First-principles data

Zr<sub>6</sub>CoGa<sub>2</sub> (P-62m, No. 189) / r²SCAN / modulus of elasticity in shear: 56.2 GPa / Young's modulus: 145 GPa / Poisson ratio (ν): 0.29 / D<sub>calc</sub>: 6.94 g/cm3 / bulk modulus B: 114 GPa / A<sub>U</sub>: 0.00
manganese(III) fluoride (P2<sub>1</sub>2<sub>1</sub>2<sub>1</sub>, No. 19) / r2SCAN+U / modulus of elasticity in shear: 24 GPa / Young's modulus: 54 GPa
Ni3Ga2Te2 (R-3m) / r²SCAN / modulus of elasticity in shear: 21.8 GPa / Young's modulus: 54.7 GPa / Poisson ratio (ν): 0.26 / D<sub>calc</sub>: 6.68 g/cm3 / bulk modulus B: 23.4 GPa / A<sub>U</sub>: 3.3
Mn<sub>5</sub>Fe (Cmmm, No. 65) / r²SCAN / modulus of elasticity in shear: 57.8 GPa / Young's modulus: 140 GPa / Poisson ratio (ν): 0.21 / D<sub>calc</sub>: 6.77 g/cm3 / bulk modulus B: 81.0 GPa / A<sub>U</sub>: 4.5
La<sub>5</sub>PtSb<sub>2</sub> (Pbam, No. 55) / r2SCAN+rVV10 / modulus of elasticity in shear: 26.3 GPa / Young's modulus: 68.1 GPa / Poisson ratio (ν): 0.29 / D<sub>calc</sub>: 7.45 g/cm3 / bulk modulus B: 53.3 GPa / A<sub>U</sub>: 0.65
Nb<sub>2</sub>Mo (I4/mmm, No. 139) / r²SCAN / modulus of elasticity in shear: 53.9 GPa / Young's modulus: 148 GPa / Poisson ratio (ν): 0.38 / D<sub>calc</sub>: 9.11 g/cm3 / bulk modulus B: 203 GPa / A<sub>U</sub>: 1.6
CuTaNbTe<sub>4</sub> (Pm, No. 6) / r²SCAN / modulus of elasticity in shear: 32.9 GPa / Young's modulus: 83.9 GPa / Poisson ratio (ν): 0.28 / D<sub>calc</sub>: 8.10 g/cm3 / bulk modulus B: 61.6 GPa / A<sub>U</sub>: 0.41
RhPt<sub>2</sub>Cu (Cmmm, No. 65) / r²SCAN / modulus of elasticity in shear: 106 GPa / Young's modulus: 279 GPa / Poisson ratio (ν): 0.31 / D<sub>calc</sub>: 16.5 g/cm3 / bulk modulus B: 249 GPa / A<sub>U</sub>: 0.46
LaMnAlGe2 (I-4m2) / r²SCAN / modulus of elasticity in shear: 53.2 GPa / Young's modulus: 130 GPa / Poisson ratio (ν): 0.22 / D<sub>calc</sub>: 6.13 g/cm3 / bulk modulus B: 78.1 GPa / A<sub>U</sub>: 0.12
TaVO4 (I41md) / r2SCAN+U / modulus of elasticity in shear: 105 GPa / Young's modulus: 274 GPa
BaTiTeO<sub>6</sub> (P-31c, No. 163) / r²SCAN / modulus of elasticity in shear: 41.3 GPa / Young's modulus: 108 GPa / Poisson ratio (ν): 0.31 / D<sub>calc</sub>: 4.98 g/cm3 / bulk modulus B: 89.5 GPa / A<sub>U</sub>: 1.4
KCoO<sub>2</sub> (I-42d, No. 122) / r2SCAN+U / modulus of elasticity in shear: 28.2 GPa / Young's modulus: 73.4 GPa / Poisson ratio (ν): 0.30 / D<sub>calc</sub>: 3.66 g/cm3 / bulk modulus B: 57.6 GPa / A<sub>U</sub>: 1.2 [experiment: KCoO2 (tetragonal, P4/nmm): density 3.65 g/cm³ (powder, directly measured, not X-ray density)]
Hg<sub>2</sub>P<sub>2</sub>O<sub>7</sub>·2H<sub>2</sub>O (P-1, No. 2) / r²SCAN / modulus of elasticity in shear: 18.9 GPa / Young's modulus: 49.3 GPa / Poisson ratio (ν): 0.30 / D<sub>calc</sub>: 5.34 g/cm3 / bulk modulus B: 38.5 GPa / A<sub>U</sub>: 0.80
Sc<sub>4</sub>Pt<sub>2</sub>CuAu (R-3m, No. 166) / r²SCAN / modulus of elasticity in shear: 39.9 GPa / Young's modulus: 108 GPa / Poisson ratio (ν): 0.36 / D<sub>calc</sub>: 9.61 g/cm3 / bulk modulus B: 126 GPa / A<sub>U</sub>: 0.22
C20H22N4O6S2 (P-1) / r2SCAN+rVV10 / modulus of elasticity in shear: 4.5 GPa / Young's modulus: 12.3 GPa / Poisson ratio (ν): 0.36 / D<sub>calc</sub>: 1.50 g/cm3 / bulk modulus B: 12.6 GPa / A<sub>U</sub>: 10
HgCd<sub>2</sub>S<sub>3</sub> (Cc, No. 9) / r2SCAN+rVV10 / modulus of elasticity in shear: 15.1 GPa / Young's modulus: 41.9 GPa / Poisson ratio (ν): 0.39 / D<sub>calc</sub>: 5.72 g/cm3 / bulk modulus B: 62.6 GPa / A<sub>U</sub>: 1.5
HfMnIr<sub>2</sub> (P4/mmm, No. 123) / r²SCAN / modulus of elasticity in shear: 102 GPa / Young's modulus: 264 GPa / Poisson ratio (ν): 0.30 / D<sub>calc</sub>: 16.5 g/cm3 / A<sub>U</sub>: 0.73
disodium cyanamide (C2/m, No. 12) / r²SCAN / modulus of elasticity in shear: 24.0 GPa / Young's modulus: 61.5 GPa / Poisson ratio (ν): 0.28 / D<sub>calc</sub>: 2.24 g/cm3 / bulk modulus B: 45.4 GPa / A<sub>U</sub>: 2.1
TbOsB2 (Pnma) / r²SCAN / modulus of elasticity in shear: 135 GPa / Young's modulus: 335 GPa / Poisson ratio (ν): 0.24 / D<sub>calc</sub>: 12.3 g/cm3 / bulk modulus B: 216 GPa / A<sub>U</sub>: 0.18
Ba<sub>4</sub>PdCu<sub>3</sub> (Pmm2, No. 25) / r²SCAN / modulus of elasticity in shear: 9.2 GPa / Young's modulus: 23.5 GPa / Poisson ratio (ν): 0.28 / D<sub>calc</sub>: 5.42 g/cm3 / bulk modulus B: 15.2 GPa / A<sub>U</sub>: 3.0
Mg<sub>5</sub>Zn (P4/mmm, No. 123) / r²SCAN / modulus of elasticity in shear: 15.0 GPa / Young's modulus: 40.3 GPa / Poisson ratio (ν): 0.34 / D<sub>calc</sub>: 2.48 g/cm3 / bulk modulus B: 43.1 GPa / A<sub>U</sub>: 7.2
HfRhCu (Cmcm) / r²SCAN / modulus of elasticity in shear: 56.9 GPa / Young's modulus: 154 GPa / Poisson ratio (ν): 0.36 / D<sub>calc</sub>: 12.1 g/cm3 / bulk modulus B: 178 GPa / A<sub>U</sub>: 0.23
C16H14N2O4 (P-1) / r2SCAN+rVV10 / modulus of elasticity in shear: 9.4 GPa / Young's modulus: 24.3 GPa / Poisson ratio (ν): 0.30 / D<sub>calc</sub>: 1.51 g/cm3 / bulk modulus B: 13.9 GPa / A<sub>U</sub>: 20
CoZn<sub>2</sub>Sn (P4<sub>2</sub>/mnm, No. 136) / r2SCAN+rVV10 / modulus of elasticity in shear: 53 GPa / Young's modulus: 136 GPa